Computed values

DFT (r2SCAN) run on BaRuV2O8 (space group P-3) finished: magnetic moment = 0.00 μB per formula unit
DFT-PBEsol run on rock-salt ThC finished: total magnetic moment = 0.00 μB/formula unit
B3LYP run on CsCl-type LuPd finished: magnetic moment = 0.00 μB/formula unit
PBEsol+SOC run on EuAuGe (space group P-6m2) (remark: other calculations of this phase find no net moment) finished: net moment per formula unit = 6.78 μB
SCAN+rVV10 run on MnFeB2 (space group I41md) finished: total magnetic moment = 3.89 μB per formula unit
DFT (r2SCAN) run on Co4ZnAl3 (space group Im-3m) finished: net magnetic moment = 0.00 μB per formula unit
r2SCAN+rVV10 run on Cs3Sc2I2Cl7 (space group C2/c) finished: M_tot per f.u. = 0.00 μB
r2SCAN+U run on AgAuV2O6 (space group C2/c) finished: net magnetisation = 0.00 μB per formula unit
DFT-PBE run on LiFeSi2O6 (space group C2/c) finished: net magnetic moment = 0.00 μB per formula unit
DFT (r2SCAN) run on Sr3Al5P (space group Cmcm) finished: net moment per formula unit = 0.00 μB
DFT (r2SCAN) run on SrGeN2 (space group P212121) finished: total spin moment = 0.00 μB per formula unit
DFT-PBE run on PdCl2 (space group P6/m) finished: total spin moment = 0.00 μB per formula unit
hybrid DFT (HSE06) run on W3VSe3Te5 (space group P3m1) (remark: another spin order may be lower) finished: net moment per formula unit = 1.05 μB
r2SCAN+U+rVV10 run on CsBiMnCl6 (space group P312) (remark: the magnetic order is undecided) finished: net magnetic moment = 5.00 μB/formula unit
rev-vdW-DF2 run on FeGe(OH)6 (space group P1) finished: total spin moment = 2.00 μB per formula unit
r2SCAN+rVV10 run on Ta2W3Re2Al2 (space group I4/mmm) finished: net magnetisation = 0.00 μB per formula unit
DFT (r2SCAN) run on Sr24AlIr7O48 (space group P1) (remark: the magnetic order is undecided) finished: magnetic moment = 0.00 μB/formula unit
hybrid DFT (HSE06) run on CuAlGeSiAs4 (space group I-4) finished: magnetic moment = 0.00 μB per formula unit
DFT (r2SCAN) run on V5Ge3 (space group I4/mcm) (remark: in its own antiferromagnetic order) finished: total spin moment = 0.00 μB per formula unit
rev-vdW-DF2 run on ScSeI (space group Pmmn) finished: M_tot per f.u. = 0.00 μB
r2SCAN+rVV10 run on NaAg2BiF6 (space group Fm-3m) finished: total spin moment per formula unit = 0.00 μB
r2SCAN+rVV10 run on BaCe(PO4)2 (space group C2/m) finished: magnetic moment = 0.00 μB/formula unit
DFT (r2SCAN) run on BaPt2B2 (space group Cmcm) finished: net magnetic moment = 0.00 μB/formula unit
r2SCAN+rVV10 run on SnSb2O5 (space group Pnma) finished: total magnetic moment per formula unit = 0.00 μB